First-principles data

1. LiBa2CuTe4 (P-4m2): r²SCAN+rVV10 total magnetic moment 0.00 μB/formula unit
2. MgBeSi (No. 216): r2SCAN M_tot 0.00 μB per formula unit
3. Li5Fe7O12 (No. 5): HSE06 total magnetic moment 13.00 μB/formula unit
4. Be4Ge5Sb6Te (No. 216): r2SCAN total spin moment 0.00 μB/formula unit
5. Sn3O5 (No. 71): r²SCAN+rVV10 magnetic moment 0.00 μB per formula unit
6. UPt2Si2 (No. 129): r2SCAN magnetic moment 0.00 μB per formula unit
7. LiTi2O4 (P2/m): r²SCAN+U (remark: the magnetic order is undecided) total spin moment 0.00 μB per formula unit
8. CoSbS (No. 156): r2SCAN magnetic moment 0.00 μB per formula unit
9. SrCoZn6 (No. 123): LDA total magnetic moment per formula unit 0.00 Bohr magnetons
10. Pb2BiAsTe2 (No. 15): r²SCAN+rVV10 total magnetic moment per formula unit 0.00 Bohr magnetons
11. Cr2Nb3O10 (No. 136): r²SCAN+U (remark: the magnetic order is undecided) total spin moment 7.00 μB/formula unit
12. Ni3N (No. 167): r2SCAN net moment 0.00 μB/formula unit
13. Cu2InAlO5 (No. 194): PBEsol (remark: another spin order may be lower) magnetic moment 1.86 μB per formula unit
14. Sc6CoNiIn4 (I4/mmm): optB88-vdW (remark: doubtful: a missing or small moment may come from starting with too little spin, or none) net magnetic moment 0.00 μB per formula unit
15. VS2 (No. 227): r2SCAN (remark: another spin order may be lower) net moment per formula unit 0.99 μB
16. BaAg2VTeS2Se (No. 1): PBEsol (remark: another spin order may be lower) net moment per formula unit 1.00 μB
17. Ta2CoB2 (No. 71): PBE M_tot 0.00 μB per formula unit
18. antiperovskite ZnCo3N: r2SCAN total spin moment 3.58 μB/formula unit
19. PdSe2I6 (No. 2): optB86b-vdW net magnetic moment 0.00 μB per formula unit
20. Dy3CuSiS7 (No. 173): r²SCANh (remark: 4f moments left out) M_tot 0.00 μB per formula unit
21. Ba9H4F14 (I4mm): r2SCAN net magnetic moment 0.00 μB/formula unit
22. Sc3WO7 (No. 20): r²SCAN+U net magnetic moment 0.00 μB/formula unit
23. RbCr2F6 (No. 225): r2SCAN magnetic moment per formula unit 7.00 μB
24. VMo9As8 (No. 83): PBEsol magnetic moment 0.00 μB per formula unit
25. NbMoCo6 (P-6m2): LDA (VWN) total magnetic moment per formula unit 0.00 μB
26. AgCu2F5 (Cmcm): r2SCAN magnetic moment per formula unit 0.00 μB
27. BeCdSn2P4 (I-4): HSE06 M_tot 0.00 μB per formula unit
28. CdI2-type GeI2: r²SCAN+D4 magnetic moment 0.00 μB per formula unit
29. LaAcO2Te (No. 63): HSE06 total spin moment per formula unit 0.00 μB
30. Nb2Sb3S4 (P21/m): r²SCAN+D4 total magnetic moment 0.00 μB per formula unit
31. TiS (No. 187): r2SCAN total magnetic moment 0.00 μB per formula unit
32. Na3LaBr6 (No. 5): r²SCAN+rVV10 magnetic moment per formula unit 0.00 μB